Ta2NbC3 [C2/m] was studied in PET-OMat-S (machine-learned potential), where its unit cell volume (24 atoms) equals 271.2 Å³ and its volume per atom equals 11.30 Å³. Within SevenNet-0 (machine-learned potential), In3AlN4 [Pm] is found to have a unit cell volume of 116.8 Å³ and a number of formula units Z of 1.